DFT results

We ran r2SCAN on rock salt ThN (Fm3̄m, no. 225) and found that its density is 11.83 g/cc, its energy above the convex hull of competing phases is -94 meV/atom, its cohesive energy (E_coh) is 7.09 eV per atom and its DOS at the Fermi level is 0.51 per eV per atom. When ThN (Fm-3m) is measured, the density is 11.9 g/cm³ and the cohesive energy is 1426 kJ/mol (heats of formation).
When Sc5Rh2In4 (Pbam) is calculated with r2SCAN, the density is 6.56 g/cc, the energy above the convex hull of competing phases is -4 meV/atom, the cohesive energy (E_coh) is 4.46 eV per atom and the DOS at the Fermi level is 0.46 per eV per atom.
We ran r2SCAN+rVV10 on 2H-TaS₂ and found that its density is 6.96 g/cc and its cohesive energy (E_coh) is 6.05 eV per atom. Experiment gives it a density of 6.86 g/cm³ (hexagonal). Experiment gives TaS2 (phase not stated) a cohesive energy of 5.87 eV per atom.
When NaSnN (P6₃mc, no. 186) is calculated with r2SCAN+rVV10, the density is 4.96 g/cc and the cohesive energy (E_coh) is 3.34 eV per atom.